Crystal & Space group & Method & Electronic permittivity by r2SCAN \\
\hline
MgGeO$_{3}$ ilmenite & - & DFT (r2SCAN) & 3.37 \\
MgCdGe2P4 & I-4 & DFT (r2SCAN) & 9.46 \\
BaCuSeF & P4/nmm, No. 129 & DFT (r2SCAN) & 5.47 \\
Ba$_{2}$O(SeO$_{4}$) & C2/m, No. 12 & DFT (r2SCAN) & 3.05 \\
Pb3TiO5 & P21 & DFT (r2SCAN) & 5.03 \\
CaB$_{2}$C$_{6}$ & Fmm2, No. 42 & DFT (r2SCAN) & 10.19 \\
PbGaF$_{7}$ & C2/m, No. 12 & DFT (r2SCAN) & 2.91 \\
Na3TlF6 & P21/c & DFT (r2SCAN) & 2.14 \\